Task: estimate the r²SCAN result for Sn3Ni4MgLa2 (P-4m2, tetragonal).
Answer: dip position in the reflection spectrum 390 nm and R at the reflectance dip 36 %

Task: estimate the r2SCAN+U result for IrCrO4 (Cmmm, orthorhombic).
Answer: dip position in the reflection spectrum 510 nm and R at the reflectance dip 16 %

Q: What does r²SCAN give for AlNi4U (F-43m, cubic)?
A: The dip position in the reflection spectrum is 580 nm and the R at the reflectance dip is 50 %.

Q: What does r²SCAN give for NbTa2Ti (F-43m, cubic)?
A: The dip position in the reflection spectrum is 550 nm and the R at the reflectance dip is 44 %.

Task: estimate the r²SCAN result for Sc8Sb3PTe4 (R-3m, rhombohedral).
Answer: dip position in the reflection spectrum 500 nm and R at the reflectance dip 33 %

Task: estimate the r²SCAN result for Ag2Sr4O (I4/mmm, tetragonal).
Answer: dip position in the reflection spectrum 450 nm and R at the reflectance dip 10 %

Task: estimate the r²SCAN result for GaAuMgCa (Cmc21, orthorhombic).
Answer: dip position in the reflection spectrum 630 nm and R at the reflectance dip 49 %

Task: estimate the r²SCAN result for Y4PtAsSe2 (P2/m).
Answer: dip position in the reflection spectrum 670 nm and R at the reflectance dip 17 %

Task: estimate the r²SCAN result for Sc2GeAs (Cmcm, orthorhombic).
Answer: dip position in the reflection spectrum 650 nm and R at the reflectance dip 39 %

Q: What does r²SCAN give for SnAu4Sr2Si3 (P-4m2, tetragonal)?
A: The dip position in the reflection spectrum is 540 nm and the R at the reflectance dip is 44 %.

Q: What does r²SCAN give for Al3ZnLa4 (R-3m, rhombohedral)?
A: The dip position in the reflection spectrum is 610 nm and the R at the reflectance dip is 56 %.

Task: estimate the r²SCAN result for Fe5CoRh2 (I4/mmm).
Answer: dip position in the reflection spectrum 660 nm and R at the reflectance dip 53 %

Q: What does r²SCAN give for AlTiHf (P63/mmc, hexagonal)?
A: The dip position in the reflection spectrum is 420 nm and the R at the reflectance dip is 48 %.

Q: What does r²SCAN give for Al8InSr5 (R-3m, rhombohedral)?
A: The dip position in the reflection spectrum is 630 nm and the R at the reflectance dip is 53 %.

Q: What does r²SCAN give for ZnAgBa2 (Amm2, orthorhombic)?
A: The dip position in the reflection spectrum is 410 nm and the R at the reflectance dip is 37 %.

Task: estimate the r²SCAN result for ZnAgCu (Imm2, orthorhombic).
Answer: dip position in the reflection spectrum 410 nm and R at the reflectance dip 31 %